Calculated properties

CrV8W3 (C2/m, No. 12) | r²SCAN | bulk modulus: 229 GPa
lithium metaplumbate (C2/c, No. 15) | HSE | formation energy: -1.41 eV/atom
AuNi14Rh (Amm2, No. 38) | r²SCAN | field gradient Vzz (Rh): -2.04 ×10²¹ V/m²
nickel(II) metavanadate (C2/c, No. 15), (100) face, top layer 2 O, then V and O, from the bulk band edges | r2SCAN+U | surface ionization energy: 9.26 eV
manganese thiophosphate (C2/m, No. 12), at T = 600 K | r2SCAN+rVV10 | median free path (heat carriers): 24 nm | median speed (heat carriers): 3.2 km/s | median lifetime (heat carriers): 7.8 ps
B6O12SZn4 (I-43m, No. 217) | r²SCAN (remark: signs depend on the cell's orientation) | Pockels coefficient (r41): 0.44 pm/V
BaFeO5Sr2, (010)-oriented film, slab thickness of about 12 Å, surface indexed in the ordered cell | vdW-DF-cx | largest spin moment on one atom: 3.554 μB
chalcopyrite lithium indium ditelluride | r2SCAN+rVV10 and r2SCAN | strongest Raman line: 115 cm-1 | strongest Raman line percent of area: 47 | strongest Raman line efficiency: 3500 ×10⁻⁹ per cm per sr | total Raman efficiency: 7500 ×10⁻⁹ per cm per sr | mean electronic permittivity: 6.43
Ga2Ru3Ti (P4/mmm, No. 123) | r²SCAN | interband ε2 (3 eV): 27 | interband ε2 (5 eV): 10
La6MoO12 (R-3, No. 148), (21-31) face, top layer O, then O and 2 O | r²SCAN | filled surface states above valence top: 0.28 eV | tensile surface stress averaged over directions: 1.3 N/m
CoO12Pu3Rb2 (P-1, No. 2) | r2SCAN+U | energy above hull: 72 meV/atom | density: 6.72 g/cm³
wurtzite aluminum monophosphide (P63mc, No. 186), at T = 300 K | r²SCAN | median free path (heat carriers): 200 nm | median speed (heat carriers): 4.2 km/s | median lifetime (heat carriers): 40 ps
Ir3MnV2 (Cmmm, No. 65) | r²SCAN | interband ε2 (0.5 eV): 63 | interband ε2 (0.75 eV): 45 | interband ε2 (1 eV): 40 | interband ε2 (1.25 eV): 37 | interband ε2 (1.5 eV): 38 | interband ε2 (2 eV): 41
CuNbPt2 (Pmmn, No. 59) | r²SCAN | states at Fermi level with spin-orbit coupling: 0.40 per eV per atom | cohesive energy with spin-orbit coupling: 5.73 eV/atom
CN4Zr5 (P-6m2, No. 187), in the unit cell of Nb5CN4 | GGA-PBEsol | resistivity at 300 K: 33.8 μΩ cm
2H-tungsten(IV) sulfide (P63/mmc, No. 194) | r2SCAN+D4 | step in the vacuum level across a free layer: 0.00 eV